Q: What does r²SCAN+U give for Ag2AlCoF7 [P-1, #2]?
A: The avg. Bader charge (Ag) is 0.81 e, the avg. Bader charge (Co) is 1.57 e, the avg. Bader charge (Al) is 2.64 e and the avg. Bader charge (F) is -0.83 e.